DFT results

formula & symmetry & functional & remark & net moment per formula unit [μB] \\
\hline
SrAuAs & #194 & r2SCAN & - & 0.00 \\
Ni4Pd3Al & #69 & PBEsol & another spin order may be lower & 2.08 \\
Mg2CrB6 & #191 & PBEsol & other calculations of this phase find no net moment & 1.27 \\
Fe3Al2Si3 & #2 & r2SCAN+rVV10 & - & 0.00 \\
KSr2SmS4 & #65 & r2SCAN & 4f moments left out & 0.00 \\
MgVOsIr & #99 & r2SCAN & the magnetic order is undecided & 0.00 \\
CsSbTeO6 & #74 & HSE06 & - & 0.00 \\
CaNi2Si2 & #139 & r2SCAN & - & 0.00 \\
Sc2Hf2Ru7As6 & #69 & r2SCAN & - & 1.63 \\
La2GaP & #63 & r2SCANh & - & 0.00 \\
Ge9Te4S16 & #82 & r2SCAN & - & 0.00 \\
Sc2Ni6Si & #12 & r2SCAN & - & 0.00 \\